Simulation summary

DFT-r2SCAN predicts that ZrNbBi (space group I4/mmm) has an energy above the hull (EAH) of 44 meV/atom, an E_coh of 5.08 eV atom⁻¹, a D(E_F) of 0.52 per eV per atom, a bare linear specific-heat coefficient γ_b of 3.69 mJ/(mol K²), a density of 9.68 g/cm^3 and an energy of formation including the spin-orbit interaction of -0.238 eV atom⁻¹.

DFT-r2SCAN gives IrSbTe (space group P2_13) a lowest optical phonon frequency at Γ (imaginary shown as negative) of 95.13 cm^-1, a linear CTE α_avg (300 K) of 6.581 ppm/K, a Grüneisen parameter at 300 K of 1.502, a C_P(T = 300 K) of 71.88 J/(mol K) and an entropy at 298.15 K of 102.51 J/(mol K).

PBEsol+DMFT predicts that the In2AuNi(10-10) surface (space group P-3m1) (3.6 Å thick film) has an electronic specific heat coefficient C_el/T of 6.816 mJ/(mol K²).

a learned potential, harmonic, at constant volume, on a structure that the potential relaxed and DFT didn't predicts that V2O5 (space group C2/m) has a harmonic heat capacity at 298 K by a learned potential of 123.9 J/(mol K). In experiments on V2O5 (Pmmn), the heat capacity is 127.7 J/(mol K) (298 K).

r²SCAN, quasi-harmonic to first order, at constant pressure, with the electrons' part, if any gives TiZrN (space group Pmmn) a constant-pressure heat capacity C_p at 300 K computed with the r2SCAN functional of 62.4 J/(mol K).

DFT-r2SCAN gives Hf3Ni2IrGa3 (space group P-62m) an energy above the hull (EAH) of 58 meV/atom, an E_coh of 5.60 eV atom⁻¹, a D(E_F) of 0.47 per eV per atom, a bare linear specific-heat coefficient γ_b of 10.08 mJ/(mol K²), a density of 12.29 g/cm^3 and an energy of formation including the spin-orbit interaction of -0.710 eV atom⁻¹.

r²SCAN+rVV10 predicts that PuSb2 (space group Cmce) has an E_coh of 3.81 eV atom⁻¹, a D(E_F) of 0.46 per eV per atom, a bare linear specific-heat coefficient γ_b of 3.27 mJ/(mol K²), a density of 9.71 g/cm^3 and an energy of formation including the spin-orbit interaction of -0.710 eV atom⁻¹.

DFT-r2SCAN predicts that Ir2Zr3 (space group P-3m1) has an energy above the hull (EAH) of 51 meV/atom, an E_coh of 7.07 eV atom⁻¹, a D(E_F) of 0.58 per eV per atom, a bare linear specific-heat coefficient γ_b of 6.85 mJ/(mol K²), a density of 10.67 g/cm^3 and an energy of formation including the spin-orbit interaction of -0.803 eV atom⁻¹.